First-principles data

crystal	space group	functional	result
B6O23Si7	No. 46	r²SCAN	unit cell volume (Z = 4) 3436 Å³; volume per atom 23.86 Å³
Ge4Hf3Ti4Zr	No. 38	GGA-PBEsol	unit cell volume 414.6 Å³; number of formula units Z 2; volume per atom 17.28 Å³
CrNb2Si6	No. 21	MACE-MPA-0 (machine-learned potential)	volume of the unit cell 249.3 Å³; number of atoms in the cell 18
Y2Ti3O9	Pnma	r²SCAN	volume of the unit cell 652.4 Å³; number of formula units Z 4
Ca3GeS	Cmcm	r²SCAN+rVV10	cell volume 542.4 Å³; number of atoms in the cell 20
C15H12AuNO2	No. 2	r²SCAN+rVV10	cell volume V (Z = 2) 631.8 Å³
BaCa3Rh	No. 1	r²SCAN	conventional cell volume 377.8 Å³; number of formula units Z 2; volume per atom 37.78 Å³
cubic Na2S	-	MACE-MPA-0+D3(BJ) (machine-learned potential)	unit cell volume (12 atoms) 270.4 Å³
Co2IrNi2Si10	No. 160	DFT-LDA	unit cell volume (hexagonal axes) 585.0 Å³; number of atoms in the cell 45
PbBi2O3(TeO3)	Cmc21	r²SCAN	volume of the conventional unit cell 643.2 Å³; number of atoms in the cell 40; volume per atom 16.08 Å³
O6SrTeTi	No. 149	GGA-PBE	volume of the unit cell 129.2 Å³; number of formula units Z 1
Ag4F4K	No. 87	r²SCAN	volume of the unit cell 274.0 Å³; number of atoms in the cell 18
CuCdF4	P21/c	r²SCAN+U	conventional cell volume 161.2 Å³; number of atoms in the cell 12
InGaBP3	P63mc	GAM	unit cell volume (12 atoms) 231.1 Å³; volume per atom 19.26 Å³
CoFe4Pt3	No. 139	GGA-PBE	unit cell volume 214.0 Å³; number of formula units Z 2; volume per atom 13.37 Å³
AgLi15Mg9Pd11Sn12	No. 156	r²SCAN+rVV10	cell volume V 795.8 Å³; number of formula units Z 1
VPd3	P4/mmm	GGA-PBEsol	unit-cell volume (4 atoms) 56.28 Å³
AlCd2Ir2Sn3	No. 8	GGA-PBEsol	volume of the unit cell (Z = 2) 314.3 Å³; volume per atom 19.64 Å³
Au4CuSn3	No. 25	HSE	cell volume V 171.8 Å³; number of formula units Z 1
CdNi2Sc3	No. 123	MS1	unit cell volume 106.5 Å³; number of formula units Z 1
GeS2	No. 43	HSE	volume of the unit cell 2077 Å³; number of atoms in the cell 72
C5Nb2Ta4	No. 12	GGA-PBEsol	unit cell volume 260.5 Å³; number of formula units Z 2
CuGeTi	No. 62	r²SCAN	conventional cell volume 172.4 Å³; number of formula units Z 4; volume per atom 14.37 Å³
Au3PS4	No. 121	PET-OMat-S (machine-learned potential)	volume of the conventional unit cell 344.7 Å³; number of formula units Z 2